First-principles data

When Y3Ru2Ni in P4/mmm (+2% biaxial strain in the (110) plane, other dimensions held) is calculated with PBEsol (remark: without LO-TO splitting), the top zone-centre optical mode is 211 cm^-1.